According to r2SCAN+D3(BJ), monoclinic Ba4AgAs (P2/m, no. 10) has a ΔHf of -0.54 eV atom⁻¹.

At the HSE level, tetragonal Pb3CdSe4 (I4/mmm, no. 139) (remark: doubtful) shows an extinction coefficient k at 589 nm of 1.026.

At the r²SCAN level, Mg3BN3 (P4/mmm) (at 600 K) shows a lattice thermal conductivity along the a axis of 8.4 W/mK, a b-direction phonon thermal conductivity kph of 8.4 W/mK and a κL along c of 5.2 W/mK.

At the r²SCAN level, cubic ScRu2Ga (Fm-3m, no. 225) shows a wavelength of the dip in R(λ) of 600 nm and a dip reflectance of 25 %.

At the r2SCAN+rVV10 level, Fm-3m PbS(100) on Fd-3m Si(100) shows a shortest nearest-neighbor distance across the interface of 2.12 Å.

According to MACE-MPA-0 (machine-learned potential), rhombohedral ordered Cs0.8Li0.2I (R-3m, no. 166) has a frequency of the lowest Γ-point optical mode (negative values denote imaginary frequencies) of -138.0 cm⁻¹.

According to HSE, interstitial Mg in LiNbO3-type MgTiO3 (R3c) (remark: further charges may be stable) has a (+2/+1) CTL above the VBM of 3.96 eV and a (+2/+1) CTL below the CBM of 1.15 eV.

According to r2SCAN+rVV10 with HSE06 band edges, a vacancy on the Au sublattice in monoclinic AgAuTeSe3 (P2_1/m, no. 11) (growth conditions most conducive to defect formation) (remark: further charges may be stable) has a formation energy at the VBM for charge state +1 of 0.95 eV, a formation energy at the VBM for charge state -1 of 1.26 eV and a formation energy at the VBM for charge state -2 of 2.15 eV.

According to r2SCAN+U shifted to the HSE06 gap, orthorhombic Sr2Cu2FeAlO7 (Ima2, no. 46) has a n∞ of 2.06, a clamped-ion dielectric permittivity ε(∞) of 4.26, a refractive index n (λ = 589 nm) of 2.17, a birefringence Δn at long wavelengths of 0.238, a birefringence value (Δn) at λ = 589 nm of 0.332 and an Abbe number of 12.

According to PET-OMAD-S (machine-learned potential), orthorhombic IrAl5 (Pmmm, no. 47) has a frequency of the lowest Γ-point optical mode (negative values denote imaginary frequencies) of 109.3 cm⁻¹.

According to GGA-PBEsol, tetragonal Hf4FeGa (P4/mcc, no. 124) has a ΔHf of -0.31 eV atom⁻¹.

At the r²SCAN level, tetragonal CrRh6Zn (P4/mmm, no. 123) shows an unsigned quadrupole coupling constant (QCC) of Zn of 2.14 MHz and a frequency of the uppermost Zn NQR line of 0.642 MHz.

At the r²SCAN level, SrNb(PO4)2 (C2/m) shows a computed energy band gap of 0.95 eV.

According to r2SCAN+rVV10, orthorhombic Au2SiTe3 (Imm2, no. 44) has a perceptual lightness L* of 66, a CIELAB red-green coordinate a* of 2, a CIELAB b* of 0.00 and a chroma (C*ab) of 2.

At the r²SCAN level, hexagonal LaNi6Ge4 (P-6m2, no. 187) (remark: metallic, and in good metals electrons carry most of the heat) shows a bulk/shear modulus ratio of 2.73, a longitudinal wave velocity of 5.24 km/s, a speed of sound (transverse waves) of 2.60 km/s, a Debye-averaged speed of sound of 2.92 km/s, a ΘD of 360 K and a minimum lattice thermal conductivity of 1.0 W/mK.

According to HSEsol, orthorhombic Hf3B4 (Immm, no. 71) (5 GPa) has a computed energy band gap of 0.00 eV.